DFT results

[HSE06] K2(OH)Cl in P21/m: theoretical energy band gap = 5.49 eV
[vdW-DF-cx] Ti4SnS7Se3 in P3m1: N(E) within ~0.4 eV of EF = 0.299 states/eV per atom
[r²SCAN+rVV10] CaSnSb in P4/nmm: D(EF) = 0.27 per eV per atom
[rev-vdW-DF2] CdN6 in P21/c, on the lattice of ZnN6: theoretical direct band gap = 2.737 eV
[r2SCAN] EuRu2Si2 in I4/mmm: europium 5d occupation number per atom = 1.7, centroid of the occupied Eu 5d PDOS (EF = 0) = -3.36 eV, europium 4f occupation number per atom = 6.7, centroid of the occupied Eu 4f PDOS (EF = 0) = -0.40 eV, ruthenium 4d occupation number per atom = 7.5, centroid of the occupied Ru 4d PDOS (EF = 0) = -2.41 eV
[r2SCAN] MnFe3Al2 in Cmmm, (110) surface, Fe-terminated, with Mn beneath and, on the other side, Al-terminated, with Fe and Al beneath: average surface energy of the two slab faces = 2.23 J/m2, half the trace of the mean surface stress tensor (tensile positive) = 1.7 N/m
[r2SCAN] Mn3Co in P4/mmm, (111) surface: electron work function = 4.67 eV
[r2SCAN] Hf4SeS3 in P-6m2: bulk elastic modulus = 153 GPa
[HSE06+D3] Ga3TeSe2 in C2/m: V/N = 27.2 Å³/atom
[r2SCAN] La2OS2 in Pnma (remark: without LO-TO splitting): highest phonon wavenumber at q = 0 (without LO–TO splitting) = 473 cm⁻¹
[PBEsol] SrGeV2O8 in C2/m, (100) surface, 8.4 Å film: surface electron affinity (EA) = 5.37 eV
[r²SCAN with HSE06 band edges] tetragonal AgGaS2, S monovacancy: photoluminescence linewidth at 300 K for recombination of a valence-band hole with the defect in charge state -1 = 0.31 eV
[r2SCAN] HoCuPb in P63mc, (10-12) surface, ending in half a plane of Cu over Pb: average surface energy of the two slab faces = 1.17 J/m2, half the trace of the mean surface stress tensor (tensile positive) = 0.9 N/m
[r2SCAN] monoclinic Li2TiO3, (13-3) surface, Li2TiO3-terminated, with Li2TiO3 beneath, from the bulk band edges: VBM depth below vacuum = 6.41 eV
[r²SCAN+rVV10] Ca3Mg2Sb4 in C2/m: 44 component of the elastic stiffness tensor in Voigt notation = 31.3 GPa, 55 component of the elastic stiffness tensor in Voigt notation = 26.4 GPa, 66 component of the elastic stiffness tensor in Voigt notation = 16.0 GPa, 15 component of the elastic stiffness tensor in Voigt notation = 6.9 GPa, 25 component of the elastic stiffness tensor in Voigt notation = 1.8 GPa, 35 component of the elastic stiffness tensor in Voigt notation = 10.1 GPa
[PBEsol] Zn2Pb3S3Se2 in R-3m (remark: without LO-TO splitting): highest phonon wavenumber at q = 0 (without LO–TO splitting) = 240 cm⁻¹
[HSE06] Cs2OsS4 in P21/m: theoretical min. direct gap = 1.43 eV
[r²SCAN+rVV10] ZrP2Se in Pm: V/N = 20.9 Å³/atom
[r²SCAN + spin-orbit coupling] BaSrCr2O8 in R-3, free carriers (electrons) (remark: The electrons are so heavy that they may hop rather than move in bands, which the calculation assumes): max. power factor/τ (T = 300 K) = 12 ×10¹⁰ W/(m K² s), max. power factor/τ (T = 600 K) = 11 ×10¹⁰ W/(m K² s), max. power factor/τ (T = 900 K) = 8.9 ×10¹⁰ W/(m K² s)
[r2SCAN] ScNiCr2O6 in R3: V/N = 10.0 Å³/atom
[r2SCAN] NpMn2Si2 in I4/mmm: interband ε2 at 0.5 eV = 47, interband ε2 at 0.75 eV = 35, interband ε2 at 1 eV = 29, interband ε2 at 1.25 eV = 27, interband ε2 at 1.5 eV = 24, interband ε2 at 2 eV = 20
[r2SCAN] Nb4MoRu3 in Pmmm: net magnetic moment μ = 0.03 μB per atom
[r2SCAN] Ta3MoS6Se2 in Imm2, Nb substituting for Ta (next to 4 S and 2 Se), 1 in 6 (remark: doubtful: it includes the strain energy of another functional's geometry): substitution energy = -0.07 eV
[r2SCAN] Y3Sc3NiTe2 in P-62m: mass per unit volume = 5.44 g cm⁻³
[r2SCAN] MnPt3 in Cmmm: theoretical band gap with SOC = 0.00 eV
[r²SCAN with HSE06 band edges] NaPrO2 in I41/amd, C on O's site (remark: further charges may be stable; 4f levels left out): (4+/0) thermodynamic transition level above the valence band edge = 2.37 eV, (4+/0) thermodynamic transition level below the conduction band edge = 2.37 eV, (0/−) thermodynamic transition level above the valence band edge = 2.85 eV, (0/−) thermodynamic transition level below the conduction band edge = 1.89 eV, (−/2−) thermodynamic transition level above the valence band edge = 3.88 eV, (−/2−) thermodynamic transition level below the conduction band edge = 0.85 eV
[r²SCAN+U] RbNaCoO3 in C2/c: net magnetic moment μ = 0.00 μB per atom
[r²SCAN+rVV10] InSiSe3 in C2/m: 44 component of the elastic stiffness tensor in Voigt notation = 17.5 GPa, 55 component of the elastic stiffness tensor in Voigt notation = 15.5 GPa, 66 component of the elastic stiffness tensor in Voigt notation = 14.8 GPa, 15 component of the elastic stiffness tensor in Voigt notation = 14.4 GPa, 25 component of the elastic stiffness tensor in Voigt notation = 4.9 GPa, 35 component of the elastic stiffness tensor in Voigt notation = -2.4 GPa
[r²SCAN+rVV10] RaAl2Cl8 in P2/c: theoretical lowest direct bandgap including spin-orbit interaction = 6.11 eV
[r2SCAN] Ca4Ag3 in R-3m: G = 9.9 GPa, modulus of elasticity = 27.0 GPa, Poisson coefficient = 0.36, mass per unit volume = 4.05 g cm⁻³, inverse volume compressibility = 31.1 GPa, A^U = 0.30
[r²SCAN + spin-orbit coupling] CaCO3-IIIb, free carriers (electrons): Seebeck coefficient at 600 K and a carrier concentration of 1e+18 cm⁻³ = -755 μV K⁻¹, Seebeck coefficient at 600 K and a carrier concentration of 1e+19 cm⁻³ = -557 μV K⁻¹, Seebeck coefficient at 600 K and a carrier concentration of 1e+20 cm⁻³ = -359 μV K⁻¹, Seebeck coefficient at 600 K and a carrier concentration of 1e+21 cm⁻³ = -170 μV K⁻¹
[PBEsol] Mg2GaVO6 in R3: lowest zone-center optical phonon frequency (negative if imaginary) = 148.5 cm⁻¹, one-third of the trace of the high-frequency dielectric tensor = 5.127, directionally averaged long-wavelength refractive index = 2.264, optical anisotropy Δn (ne − no) = -0.244